DFT results

Formula, Space group, Method, Result
Hf2NbSi2, "P4/mbm, no. 127", r²SCAN, unit cell volume 172.3 Å³; number of atoms in the cell 10; volume per atom 17.23 Å³
Mg8N4HF3, "R-3m, no. 166", PBEsol, cell volume V (hexagonal axes) 529.4 Å³; number of atoms in the cell 48; volume per atom 11.03 Å³